DFT results

r²SCAN gives cubic BaCl2 (Fm-3m) a conventional cell volume (12 atoms) of 395.5 Å³.
r²SCAN gives Zr₃Si₂AsS₃ (Pmmn) a conventional cell volume of 313.7 Å³ and a number of formula units Z of 2.
r2SCAN+rVV10 gives NaHf₈Cu₄Si₈P₄Te₂Se₂Cl (I4/mmm) a conventional cell volume of 1048 Å³, a number of atoms in the cell of 60 and a volume per atom of 17.46 Å³.
r²SCAN predicts that V₃B₇ (P6/m) has a volume of the conventional unit cell (20 atoms) of 160.6 Å³.
EAM (force field) gives TiAuAl (I4mm) (remark: doubtful: it relaxed to a cell whose proportions differ from the given one's by over 8%) a cell volume (Z = 2) of 106.0 Å³ and a volume per atom of 17.66 Å³.
GGA-PBE gives RhCoPtAl3 (P4mm) a unit cell volume (6 atoms) of 80.07 Å³.
optB88-vdW gives cubic BaTiO₃ a cell volume (Z = 1) of 65.47 Å³ and a volume per atom of 13.09 Å³.
r2SCAN+D3(BJ) gives Bi₈SeS₅Te₆ (Pm) a cell volume V of 610.8 Å³ and a number of formula units Z of 1.
r²SCAN predicts that La₂Fe₂Ge₂C (C2/m) has a unit cell volume of 267.1 Å³ and a number of atoms in the cell of 14.
r²SCAN predicts that Ti₂SiN₄ (Pm) has a unit cell volume of 617.1 Å³ and a number of formula units Z of 8.
r²SCAN gives AgGe₂SbTe₄ (R3̄m) a volume of the unit cell (hexagonal axes, Z = 3) of 666.2 Å³.
DFT-LDA gives ZnTe (F4̄3m) a volume of the unit cell (Z = 4) of 216.7 Å³.
GGA-PBEsol predicts that Nb₈Ni₃Ru (C2/m) has a cell volume of 369.8 Å³ and a number of formula units Z of 2.
GGA-PBE predicts that rock-salt AlP (Fm-3m) has a cell volume (8 atoms) of 130.8 Å³ and a volume per atom of 16.35 Å³.
r²SCAN predicts that W₇Mo (R3̄m) has a volume of the unit cell (hexagonal axes) of 762.2 Å³, a number of atoms in the cell of 48 and a volume per atom of 15.88 Å³.
GGA-PBEsol predicts that LiIrSn₂ (Fm3̄m) has a volume of the conventional unit cell of 276.6 Å³, a number of atoms in the cell of 16 and a volume per atom of 17.29 Å³.
SOGGA11 predicts that Ta₂NbW₉ (Immm) has a cell volume V (24 atoms) of 397.7 Å³.
GGA-PBEsol gives Al5PSbAs3 (Cm) a volume of the unit cell of 470.8 Å³ and a number of formula units Z of 2.
mBEEF gives IrSn₂ (Fm3̄m) a cell volume V (Z = 4) of 252.6 Å³.
GGA-PBE gives Cd₂SeS (Cm) a conventional cell volume of 450.4 Å³, a number of formula units Z of 4 and a volume per atom of 28.15 Å³.
HSE predicts that Ag₂Zn₄AlGaSe₈ (Amm2) has a volume of the unit cell of 767.3 Å³ and a number of atoms in the cell of 32.
HSE gives Sc₃NbO (Pm3̄m) a unit cell volume (5 atoms) of 87.07 Å³.
r2SCAN+U gives Ba3CoScO6 (R-3c) a unit cell volume (hexagonal axes) of 981.4 Å³, a number of formula units Z of 6 and a volume per atom of 14.87 Å³.
GGA-PBEsol gives Hf₂TeSe₇ (Pm) a unit cell volume of 244.9 Å³ and a number of formula units Z of 1.